At the DFT-r2SCAN level, MnZnCr3AlSe8 in R3m shows a cell volume V (hexagonal axes) of 894.4 Å³ and a number of atoms in the cell of 42.
At the DFT-r2SCAN level, SrYbNi2N2 in P-4m2, no. 115 shows a volume of the conventional unit cell of 91.74 Å³ and a number of atoms in the cell of 6.
According to r²SCAN+U, SnVO4 in I4_1md, no. 109 has a volume of the conventional unit cell (Z = 4) of 263.0 Å³.
According to BEEF-vdW, AgSc2AsSe2 in I-4m2, no. 119 has a unit cell volume (12 atoms) of 347.1 Å³.